First-principles data

1. magnesium tin nitride (MgSnN2) [P3m1]: DFT (PBEsol) absolute entropy at 298.15 K 73.28 J/(mol K)
2. Zr<sub>2</sub>Ni<sub>4</sub>GaSb [P-3m1], +1% uniaxial strain along [1-100]: PBEsol+DMFT electronic heat capacity coefficient 12.432 mJ/(mol K²)
3. Y2PdPt3Ga2 [P3m1]: DFT (r2SCAN) energy above the convex hull 14 meV per atom, cohesive energy of the solid 5.48 eV per atom, D(E<sub>F</sub>) 0.48 per eV per atom, unenhanced Sommerfeld coefficient γ 9.12 mJ/(mol K²), crystal density 11.23 g/cm^3, formation energy with SOC -1.069 eV per atom
4. Y<sub>2</sub>Zn<sub>5</sub>Ga<sub>3</sub> [Ibam]: DFT (r2SCAN) energy above the convex hull 6 meV per atom, cohesive energy of the solid 2.90 eV per atom, D(E<sub>F</sub>) 0.31 per eV per atom, unenhanced Sommerfeld coefficient γ 7.4 mJ/(mol K²), crystal density 6.65 g/cm^3
5. Sc<sub>2</sub>Ti<sub>2</sub>O<sub>7</sub> [C2/m]: r2SCAN, harmonic ω<sub>upper</sub>/ω<sub>lower</sub> of the lowest phonon gap (r2SCAN, 1 if none) 1.02, r2SCAN zero-point vibrational energy 72.0 meV per atom, phonon entropy at 298 K calculated with r2SCAN 194 J/(mol K)
6. BaSc2Si3O10 [P21/m]: DFT (r2SCAN) constant-volume heat capacity (Cv, 50 K) 35 J/(mol K), constant-volume heat capacity (Cv, 100 K) 102 J/(mol K), constant-volume heat capacity (Cv, 200 K) 206 J/(mol K), constant-volume heat capacity (Cv, 298 K) 269 J/(mol K), constant-volume heat capacity (Cv, 600 K) 350 J/(mol K), constant-volume heat capacity (Cv, 1000 K) 379 J/(mol K)
7. Ba<sub>8</sub>Mg<sub>2</sub>In [C2/m]: DFT (r2SCAN) energy above the convex hull 25 meV per atom, cohesive energy of the solid 2.14 eV per atom, D(E<sub>F</sub>) 0.69 per eV per atom, unenhanced Sommerfeld coefficient γ 17.9 mJ/(mol K²), crystal density 3.73 g/cm^3
8. NbNi15Sb4 [P4/mmm]: DFT (r2SCAN) energy above the convex hull 39 meV per atom, cohesive energy of the solid 4.44 eV per atom, D(E<sub>F</sub>) 0.71 per eV per atom, unenhanced Sommerfeld coefficient γ 33.6 mJ/(mol K²), crystal density 9.70 g/cm^3, formation energy with SOC -0.117 eV per atom
9. NaInBr<sub>4</sub> [P2<sub>1</sub>2<sub>1</sub>2<sub>1</sub>]: r2SCAN+rVV10 vibrational entropy at 50 K 66.6 J/(mol K), vibrational entropy at 100 K 138.0 J/(mol K), vibrational entropy at 200 K 229.2 J/(mol K), vibrational entropy at 298 K 286.2 J/(mol K), vibrational entropy at 600 K 388.8 J/(mol K), vibrational entropy at 1000 K 465.0 J/(mol K)
10. LiPu<sub>3</sub>Cl<sub>8</sub> [R-3m]: r2SCAN+rVV10 energy above the convex hull 37 meV per atom, cohesive energy of the solid 4.30 eV per atom, D(E<sub>F</sub>) 0.97 per eV per atom, unenhanced Sommerfeld coefficient γ 27.6 mJ/(mol K²), crystal density 5.56 g/cm^3, formation energy with SOC -2.295 eV per atom
11. Ti<sub>3</sub>NbRu<sub>3</sub>Co [P4mm]: PBEsol+DMFT electronic heat capacity coefficient 30.176 mJ/(mol K²)
12. WCr [Imma], (001) surface, 4.3 Å film: PBEsol+DMFT electronic heat capacity coefficient 7.162 mJ/(mol K²)
13. beta1-trinickel silicide (Ni3Si): PBEsol+DMFT at 600 K with a fixed double counting minimum of the magnetic-ion character at the VBM and at the CBM (DMFT, 0 if gapless or if the gap is set by a wide band) 0.00 %, electronic heat capacity coefficient by DMFT 7.2 mJ/(mol K²)
14. Ti<sub>2</sub>Se [P6<sub>3</sub>/mmc], on the lattice of Hf2Se: PBEsol+DMFT electronic heat capacity coefficient 7.398 mJ/(mol K²)
15. Mn<sub>2</sub>Ga<sub>2</sub>Sn [C2/m]: DFT (r2SCAN) energy above the convex hull 168 meV per atom, cohesive energy of the solid 3.10 eV per atom, D(E<sub>F</sub>) 0.34 per eV per atom, unenhanced Sommerfeld coefficient γ 4.00 mJ/(mol K²), crystal density 6.84 g/cm^3, formation energy with SOC -0.020 eV per atom
16. ZrNiGe [P4/nmm]: PBEsol+DMFT electronic heat capacity coefficient 5.076 mJ/(mol K²)
17. Ru<sub>9</sub>Pd<sub>7</sub>As<sub>48</sub> [R-3]: r2SCAN, quasi-harmonic to first order, at constant pressure, with the electrons' part, if any r2SCAN-calculated heat capacity Cp at 300 K 1504 J/(mol K)
18. CaAu<sub>3</sub>Ga<sub>2</sub> [C2/m]: DFT (r2SCAN) energy above the convex hull 22 meV per atom, cohesive energy of the solid 3.53 eV per atom, D(E<sub>F</sub>) 0.31 per eV per atom, unenhanced Sommerfeld coefficient γ 4.38 mJ/(mol K²), crystal density 10.78 g/cm^3, formation energy with SOC -0.539 eV per atom
19. fcc elemental thallium (Tl): DFT (r2SCAN) energy above the convex hull 18 meV per atom, cohesive energy of the solid 2.07 eV per atom, D(E<sub>F</sub>) 0.59 per eV per atom, unenhanced Sommerfeld coefficient γ 1.40 mJ/(mol K²), crystal density 11.39 g/cm^3, formation energy with SOC 0.012 eV per atom [lab value: Tl (P63/mmc): cohesive energy = 181 kJ/mol (sublimation enthalpy); Tl (hex, P63/mmc): density = 11.85 g/cm³; Tl (α, A3, P63/mmc): Sommerfeld coefficient = 1.47 mJ/(mol K²)]
20. MgTi2W [P4/mmm]: DFT (r2SCAN) energy above the convex hull 84 meV per atom, cohesive energy of the solid 4.70 eV per atom, D(E<sub>F</sub>) 0.88 per eV per atom, unenhanced Sommerfeld coefficient γ 8.28 mJ/(mol K²), crystal density 7.10 g/cm^3, formation energy with SOC 0.068 eV per atom
21. Si<sub>2</sub>Bi<sub>2</sub>Se [P2/m]: PET-MAD, harmonic, at constant volume, on a structure that the potential relaxed and DFT didn't MLIP harmonic C<sub>V</sub>(298 K) 113.5 J/(mol K)
22. ScHf<sub>5</sub>Si<sub>4</sub> [P4/m]: DFT (r2SCAN) energy above the convex hull 26 meV per atom, cohesive energy of the solid 6.26 eV per atom, D(E<sub>F</sub>) 0.62 per eV per atom, unenhanced Sommerfeld coefficient γ 14.5 mJ/(mol K²), crystal density 9.64 g/cm^3, formation energy with SOC -0.816 eV per atom
23. ordered Zr<sub>0.2</sub>Ti<sub>0.8</sub>Fe [P4/mmm]: PBEsol+DMFT electronic heat capacity coefficient 2.534 mJ/(mol K²)
24. Nb<sub>14</sub>WFe [Cmmm]: DFT (r2SCAN) energy above the convex hull 31 meV per atom, cohesive energy of the solid 6.40 eV per atom, D(E<sub>F</sub>) 1.12 per eV per atom, unenhanced Sommerfeld coefficient γ 42.2 mJ/(mol K²), crystal density 9.15 g/cm^3, formation energy with SOC 0.022 eV per atom
25. ordered ZnSe<sub>0.8</sub>S<sub>0.2</sub> [R3m]: DFT (r2SCAN) average atomic volume at 300 K 22.27 A^3/atom, crystal density (300 K) 5.03 g/cm^3, static-lattice bulk modulus 68 GPa, bulk modulus B at 0 K 66 GPa, bulk modulus B at 300 K 65 GPa, C<sub>p</sub>(300 K) 47.2 J/(mol K)
26. BaCuSb2 [P4/nmm]: r2SCAN+rVV10 energy above the convex hull 54 meV per atom, cohesive energy of the solid 3.62 eV per atom, D(E<sub>F</sub>) 0.51 per eV per atom, unenhanced Sommerfeld coefficient γ 4.84 mJ/(mol K²), crystal density 6.46 g/cm^3, formation energy with SOC -0.638 eV per atom
27. TiV<sub>2</sub>C [P4/nmm], double counting: fixed, bands: r2scan, kelvin: 600: r2SCAN+DMFT at 600 K with a fixed double counting minimum of the magnetic-ion character at the VBM and at the CBM (DMFT, 0 if gapless or if the gap is set by a wide band) 0.00 %, electronic heat capacity coefficient by DMFT 10.4 mJ/(mol K²)
28. amorphous Hf68Si32 oxynitride with 22% N: r2SCAN+rVV10 (remark: a learned potential made the glass) vibrational entropy at 300 K 2.19 k_B per atom, zero-point vibrational energy (ZPVE) 79.9 meV per atom
29. CeVO<sub>4</sub>Cl [C2/m]: DFT (r2SCAN) constant-volume heat capacity (Cv, 50 K) 30.8 J/(mol K), constant-volume heat capacity (Cv, 100 K) 74.2 J/(mol K), constant-volume heat capacity (Cv, 200 K) 118.3 J/(mol K), constant-volume heat capacity (Cv, 298 K) 139.3 J/(mol K), constant-volume heat capacity (Cv, 600 K) 162.4 J/(mol K), constant-volume heat capacity (Cv, 1000 K) 170.1 J/(mol K)
30. Ba<sub>2</sub>SrGa<sub>2</sub> [P-3m1]: DFT (r2SCAN) energy above the convex hull 89 meV per atom, cohesive energy of the solid 2.63 eV per atom, D(E<sub>F</sub>) 0.27 per eV per atom, unenhanced Sommerfeld coefficient γ 3.15 mJ/(mol K²), crystal density 4.33 g/cm^3
31. PmPd<sub>5</sub>P [P4/mmm]: a learned potential, quasi-harmonic to first order, at constant pressure, on a structure that the potential relaxed and DFT didn't heat capacity at constant pressure at 300 K by a learned potential 169.4 J/(mol K)
32. AgCdAlTe<sub>3</sub> [Cm]: r2SCAN+rVV10 vibrational entropy at 50 K 57.0 J/(mol K), vibrational entropy at 100 K 120.6 J/(mol K), vibrational entropy at 200 K 207.0 J/(mol K), vibrational entropy at 298 K 263.4 J/(mol K), vibrational entropy at 600 K 365.4 J/(mol K), vibrational entropy at 1000 K 441.0 J/(mol K)